First-principles data

compound & space group & system & theory & result \\
\hline
cubic caesium tin bromide & - & p-type carriers & HSE06 + SOC & Seebeck coefficient at 600 K (doping 1e+18 per cm³) 221 μV/K; Seebeck coefficient at 600 K (doping 1e+19 per cm³) 90 μV/K \\
CsSb(PO4)2 & P-3 & holes & r2SCAN + SOC & Seebeck coefficient at 600 K (doping 1e+18 per cm³) 810 μV/K; Seebeck coefficient at 600 K (doping 1e+19 per cm³) 612 μV/K; Seebeck coefficient at 600 K (doping 1e+20 per cm³) 414 μV/K; Seebeck coefficient at 600 K (doping 1e+21 per cm³) 217 μV/K \\